Cm3ReN6 (Cmc2_1, No. 36) by DFT (r2SCAN) → unit cell volume (40 atoms) 599.2 Å³, volume per atom 14.98 Å³
Ta2NbVO10 (Pm) by MACE-MPA-0 (machine-learned potential) → unit-cell volume 172.4 Å³, number of atoms in the cell 14, volume per atom 12.32 Å³
CdAs2 (cadmium diarsenide) (I4_122, No. 98) by PET-OMAD-S (machine-learned potential) → unit-cell volume 297.3 Å³, number of atoms in the cell 12, volume per atom 24.78 Å³
Cd3 In1 (Pm-3m, No. 221) by hybrid DFT (HSE06) → unit cell volume 92.60 Å³, number of atoms in the cell 4
Sr2Cu2CoO7 (P1) by r2SCAN+U → unit-cell volume (24 atoms) 302.9 Å³
Ti5Co6In (Cmmm) by DFT (r2SCAN) → unit cell volume 325.9 Å³, number of formula units Z 2
C1 Ti3 (Immm, No. 71) by DFT (r2SCAN) → conventional cell volume 116.8 Å³, number of atoms in the cell 8, volume per atom 14.60 Å³
F7 Ge1 Mn1 (P2_1, No. 4) by r2SCAN+U+rVV10 → volume of the unit cell 196.7 Å³, number of formula units Z 2, volume per atom 10.93 Å³
Hf2 Se6 Ti1 (P-31m, No. 162) by rVV10 → cell volume V 222.5 Å³, number of formula units Z 1
Ga1 In1 Mg1 O4 (Imma, No. 74) by PET-OMat-S (machine-learned potential) → volume of the conventional unit cell (Z = 4) 337.4 Å³
Al2 As4 Cu4 Ga2 Mg1 O20 (P1, No. 1) by r2SCAN+U → unit cell volume (33 atoms) 446.8 Å³, volume per atom 13.54 Å³
MnTiO3 (R3c) by PET-OMat-S (machine-learned potential) → unit cell volume (hexagonal axes) 334.1 Å³, number of atoms in the cell 30
zinc-blende GaP (F-43m) by SevenNet-l3i5 (machine-learned potential) → unit cell volume 166.9 Å³, number of formula units Z 4
Cu1 Er2 Ga6 (Fm-3m, No. 225) by DFT-PBE → cell volume (Z = 4) 672.1 Å³
Co5 Ta1 (P-62m, No. 189) by DFT-PBEsol → volume of the unit cell 67.32 Å³, number of formula units Z 1
InF3 (indium(III) fluoride) (R-3c, No. 167) by DFT (r2SCAN) → conventional cell volume (hexagonal axes) 354.7 Å³, number of atoms in the cell 24
Cd3 Hg1 S3 Te1 (P1, No. 1) by hybrid DFT (HSE06) → volume of the conventional unit cell 223.4 Å³, number of formula units Z 1
Fe1 Mn1 Na1 O4 (P-1, No. 2) by r2SCAN+U → unit cell volume 329.8 Å³, number of formula units Z 4
Mo1 S4 Zr1 (P-6m2, No. 187) by DFT (LDA) → volume of the unit cell 112.4 Å³, number of atoms in the cell 6
Ba1 O4 Rb1 Sb1 (P2_12_12_1, No. 19) by DFT (r2SCAN) → unit-cell volume 541.0 Å³, number of formula units Z 4, volume per atom 19.32 Å³
Y6C3Se2 (C2/m) by DFT (r2SCAN) → volume of the unit cell (22 atoms) 471.9 Å³
Ge4 Hf3 Ni4 Ti1 (P-43m, No. 215) by DFT (r2SCAN) → unit cell volume 192.4 Å³, number of formula units Z 1
As2 Ga3 In3 Sb4 (P3m1, No. 156) by SevenNet-l3i5 (machine-learned potential) → cell volume V (Z = 1) 371.9 Å³
orthorhombic Sb2Se3 (Pnma) by r2SCAN+D3(BJ) → volume of the unit cell (20 atoms) 551.7 Å³